formula	space group	system	theory	work function [eV]
Zr₆ON₂(001) slab	#58	top layer a half layer of Zr₂O, then Zr₂N	DFT-r2SCAN	3.04
fluorite-type PtSn₂(100) slab	-	top layer a half layer of Pt, then 2 Sn	DFT-r2SCAN	4.69
NiBiTe(112̄0) slab	#156	film thickness 12.0 Å	r2SCAN+rVV10	4.68
La3CSb	Pnma	(001) surface	DFT-r2SCAN	2.52
Mg₂Hg(101) slab	#62	-	r2SCAN+rVV10	3.77
CaPdAgSi₂	-	(100)-oriented film, ~10 Å thick, outermost Ag replaced by Au	DFT-HSE06	4.22
ScNbRuRh	F-43m	(110) surface, 11.2 Å film	r2SCAN+D3(BJ)-ATM	4.22
NdOs₄P₁₂ skutterudite(100) slab	-	top layer NdP₄, then 4 P	DFT-r2SCAN	4.47
Nb3B3C	Cmcm	(010) surface, ending in NbC over NbC	DFT-r2SCAN	3.15
YScPt₂(110) slab	#225	film thickness 7.1 Å	r2SCAN+SOC	3.52
Zr2Pt2GaBi	I-42d	(112) surface, ending in Zr over Zr and Pt	DFT-r2SCAN	3.25
CoPtGe4	R-3m	(11-20) surface, 4.1 Å film	DFT-r2SCAN	4.55
Pd₅Sb₃(313̄) slab	#15	-	DFT-r2SCAN	4.64
NbSi(001) slab	#198	film thickness 10.0 Å	optB88-vdW	3.92
AuCu₃In(001) slab	#74	film thickness 6.4 Å	DFT-HSE06	4.06
TbZn3	Pnma	(001) surface, 4.9 Å film	DFT-PBEsol	3.08